Simulation summary

With HSE06, we obtain for a Te vacancy defect (VTe) in orthorhombic BeHg$_{2}$Te$_{3}$ in Cmc2$_{1}$, #36 (on the 8b lattice site at 0.15, 0.19, 0.39) a (2+/0) defect level above the top of the valence band of 0.39 eV, a (2+/0) defect level below the bottom of the conduction band of 0.83 eV, a (0/2−) defect level above the top of the valence band of 1.05 eV and a (0/2−) defect level below the bottom of the conduction band of 0.17 eV.

Calculations on monoclinic BiAtCl$_{2}$ in C2/m, #12 with r²SCAN+SOC yield a spin splitting of the valence band of 0.00 meV, a spin-splitting coefficient α$_{VB}$ of 0.00 eV Å, a conduction band spin-splitting energy of 0.00 meV and a spin-splitting strength α in the conduction band of 0.00 eV Å.

Calculations on hexagonal PbCdEu in P6$_{3}$mc, #186 with r2SCAN yield a 6s orbital population per Pb atom (occupied states) of 1.6, a mean energy of the filled lead 6s states measured from the Fermi level of -9.08 eV, a 6p orbital population per Pb atom (occupied states) of 3.3 and a mean energy of the filled lead 6p states measured from the Fermi level of -2.23 eV.

Calculations on CsRbIrF6 in P312 with HSE06 yield a calculated direct band gap of 2.18 eV.

With r2SCAN, we obtain for rhombohedral molybdenum trifluoride in R$\bar{3}$c, #167 (remark: not the ground state) a lowest zone-center optical phonon frequency (negative if imaginary) of 126.3 1/cm.

With r2SCAN, we obtain for YAgGa2 in Pnma an Y 4d PDOS at E$_{F}$ (states/eV/Y atom) of 0.18, an Ag 4d PDOS at E$_{F}$ (states/eV/Ag atom) of 0.013, a Ga 4s PDOS at E$_{F}$ (states/eV/Ga atom) of 0.011 and a Ga 4p PDOS at E$_{F}$ (states/eV/Ga atom) of 0.056.

Calculations on an orthorhombic MoO$_{3}$(100)/orthorhombic YCuS$_{2}$(100) stack, lattice match 2 with r²SCAN+rVV10 yield an ideal work of separation of 0.552 J m-2, a minimum interfacial distance of 2.28 Å and an interface dipole barrier of 0.845 eV.

With r²SCAN+rVV10, we obtain for monoclinic La$_{6}$SbAs$_{2}$S$_{3}$ in C2/m, #12 a density of states at the Fermi level of 0.39 per eV per atom.

With r²SCAN+rVV10, we obtain for RbPb2Br5 in I4/mcm an average partial charge on rubidium by Bader partitioning of 0.85 e, an average partial charge on lead by Bader partitioning of 1.20 e and an average partial charge on bromine by Bader partitioning of -0.65 e.

Calculations on hexagonal Zn$_{5}$Eu in P6/mmm, #191 with r2SCAN yield a spectral width of the indefinite-permittivity range of 0.00 eV and an average imaginary part of the interband relative permittivity (800–2500 nm) of 38.

With B3PW91, we obtain for monoclinic BiPTe$_{2}$Br$_{2}$ in Pm, #6 a calculated bandgap of 1.30 eV.

Calculations on monoclinic SrFe$_{3}$O$_{13}$P$_{3}$ in P2$_{1}$/m, #11 with r²SCAN+U yield a paramagnetic Curie–Weiss temperature of -345 K.

Calculations on monoclinic CoCuNa$_{2}$F$_{6}$ in P2$_{1}$/c, #14 with r²SCAN+U yield a hole eff. mass (b direction) of 1.5 m_0 and a hole effective mass along the a axis of 1.9 m_0.

Calculations on orthorhombic VZrRbF$_{7}$ in Cmcm, #63 with HSE06 yield a magnitude of the largest V magnetic moment within atomic spheres of 2.28 μ_B.

Calculations on orthorhombic PaCoNaO$_{4}$ in Imma, #74 with r²SCAN+U yield a ΔH$_{f}$ of -2.69 eV atom⁻¹.

Calculations on orthorhombic Ni$_{4}$CoLa in Cmmm, #65 with r2SCAN yield a ΔH$_{f}$ of -0.17 eV atom⁻¹. Experimentally, Ni4CoLa (CaCu5 type, P6/mmm) has a formation enthalpy of -147.3 kJ/mol, or -0.2544 eV/atom (298 K).

Calculations on trigonal Nb$_{3}$Si$_{5}$C$_{8}$ in P3m1, #156 (at 6 GPa) with r2SCAN yield a volume per atom of 11.5 Å^3/atom.

Calculations on tetragonal Be$_{2}$BaAsP in I4mm, #107 with r2SCAN yield an EFG tensor eigenvalue V$_{zz}$ for P of -1.43 ×10²¹ V/m² and a phosphorus electric field gradient (EFG) asymmetry parameter of 0.00.

With r2SCAN, we obtain for trigonal PbGe$_{8}$Si$_{3}$ in P3m1, #156 (at 4 GPa) a lowest zone-center optical phonon frequency (negative if imaginary) of 31.27 1/cm.

Calculations on monoclinic Ra$_{2}$CuO$_{6}$H$_{6}$ in P2$_{1}$/c, #14 with r2SCAN yield a m$_{e}$* of 13.00 m_0.

Calculations on tetragonal MgSc$_{2}$Ge$_{2}$ in P4/mbm, #127 with r2SCAN yield a nearest-neighbour Ge–Ge distance of 2.47 Å, a nearest-neighbour Mg–Ge distance of 2.75 Å and a nearest-neighbour Sc–Ge distance of 2.78 Å.

Calculations on double perovskite MgCa$_{2}$TeO$_{6}$ (300 K) with r2SCAN yield a frequency at 50% cumulative lattice thermal conductivity for 100 nm grains of 92 1/cm and a frequency at 90% cumulative lattice thermal conductivity for 100 nm grains of 222 1/cm.

Calculations on Pd replacing Si (PdSi) in beta-silicon nitride with r²SCAN with HSE06 band edges yield a (2−/3−) defect level above the top of the valence band of 3.97 eV, a (2−/3−) defect level below the bottom of the conduction band of 1.80 eV, a (3−/4−) defect level above the top of the valence band of 4.54 eV and a (3−/4−) defect level below the bottom of the conduction band of 1.23 eV.

With r2SCAN, we obtain for tetragonal AlWHf$_{2}$ in P4/mmm, #123 a nearest-neighbour Hf–W distance of 2.86 Å and a nearest-neighbour Hf–Al distance of 2.93 Å.